DFT results

a-Se32.3Sb25Ge22Te20.7; HSE06 hybrid DFT (remark: a learned potential made the glass); computed E_gap (excl. tail states) 1.430 eV
Mg9GaSn2 (P4/mmm), In substituting for Sn, 1 in 8; PET-MAD-S 1.6 (machine-learned potential); substitution energy E_sub 0.14 eV
Sr2CuZrSe5 (Cmc21); r²SCAN+rVV10; N(EF) 0.38 per eV per atom
MgAl2Se4 (0001)/SnO2 (100) junction; r²SCAN+rVV10 with HSE06 band edges; VBM of MgAl2Se4 relative to SnO2 2.81 eV; CBM of MgAl2Se4 relative to SnO2 1.92 eV